Computed values

According to DFT (r2SCAN), trigonal strontium lead oxide (Sr2PbO3) [P-3m1] has an enthalpy of formation of -2.33 eV atom⁻¹. At the DFT (r2SCAN) level, tetragonal Zr2TcAl intermetallic [P4/mmm] shows an enthalpy of formation of -0.51 eV atom⁻¹. At the hybrid DFT (HSE06) level, KBaBi [Pnma] shows an enthalpy of formation of -0.82 eV atom⁻¹. According to r2SCAN+U, K2Co2O5 [Cmce] has an enthalpy of formation of -1.20 eV atom⁻¹. According to DFT (r2SCAN), Cs2NiAs2 [P4/mmm] has an enthalpy of formation of -0.43 eV atom⁻¹. According to r2SCAN+U, monoclinic Fe2VO4 (vanadium ferrite) [C2/m] has an enthalpy of formation of -1.88 eV atom⁻¹. At the r2SCAN+rVV10 level, rhombohedral Bi2GeI2 [R-3m] shows an enthalpy of formation of -0.14 eV atom⁻¹. According to PET-MAD-S 1.6 (machine-learned potential), tetragonal rubidium calcium antimonide (RbCaSb) [P4/nmm] has an enthalpy of formation of -1.00 eV atom⁻¹. According to vdW-DF-cx, monoclinic NaNO [C2/m] has an enthalpy of formation of -0.81 eV atom⁻¹. According to DFT (r2SCAN), Sr5Rh8Ge5 [Amm2] (no spin) has an enthalpy of formation of -0.59 eV atom⁻¹. At the DFT (r2SCAN) level, monoclinic Na3Cr(PO4)2 [C2/m] shows an enthalpy of formation of -2.45 eV atom⁻¹. According to DFT (r2SCAN), cristobalite-type BPO4 [I-4] (remark: doubtful: it includes the strain energy of another functional's geometry) has an enthalpy of formation of -2.53 eV atom⁻¹. At the DFT (PBE) level, LiMg7Sn4 [P-43m] shows an enthalpy of formation of -0.20 eV atom⁻¹. At the DFT (r2SCAN) level, tetragonal lithium beryllium arsenide (LiBeAs) [P4/nmm] shows an enthalpy of formation of -0.58 eV atom⁻¹. At the DFT (r2SCAN) level, cubic sodium barium fluoride (NaBaF3) [Pm-3m] shows an enthalpy of formation of -3.58 eV atom⁻¹. According to DFT (r2SCAN), BaSrMn4P4 [P4/mmm] has an enthalpy of formation of -1.02 eV atom⁻¹.